Simulation summary

trigonal Ga1 In1 N2 (P3m1, no. 156) was studied in GGA-PBEsol, where its elastic Debye temperature equals 457.5 K.

monoclinic S1 Sc2 Zr1 (C2/m, no. 12) was studied in r²SCAN, where its elastic Debye temperature equals 288.1 K.

Within GGA-PBEsol, tetragonal Al1 Ga1 Y2 (P4/mmm, no. 123) is found to have an elastic Debye temperature of 310.2 K.

monoclinic Ba2 Ca1 Nb1 O6 (C2/m, no. 12) was studied in GGA-PBEsol, where its elastic Debye temperature equals 363.4 K.

monoclinic C4 Hf2 Mo3 N4 Ta2 Zr1 (C2/m, no. 12) was studied in PET-MAD-S 1.6 (machine-learned potential), where its elastic Debye temperature equals 504.8 K.

Within GGA-PBEsol, Sr2AgAl (Fm-3m) is found to have an elastic Debye temperature of 200.4 K.

Pt2NiAl (P4/mmm) was studied in HSE, where its elastic Debye temperature equals 337.1 K.

Within GGA-PBEsol, trigonal Li2 S1 Se3 Ta2 (P3m1, no. 156) is found to have an elastic Debye temperature of 340.8 K.

Within PET-OMat-S (machine-learned potential), monoclinic Cu2 Ge1 Ni1 O5 (C2/m, no. 12) is found to have an elastic Debye temperature of 407.9 K.

CaPb4Se5 (I4/m) was studied in GGA-PBEsol, where its elastic Debye temperature equals 215.4 K.

monoclinic As2 Ba1 Hf1 O8 (C2/m, no. 12) was studied in MACE-MPA-0 (machine-learned potential), where its elastic Debye temperature equals 332.5 K.

ZnIrBr6 (P3) was studied in PET-OMAD-S (machine-learned potential), where its elastic Debye temperature equals 129.7 K.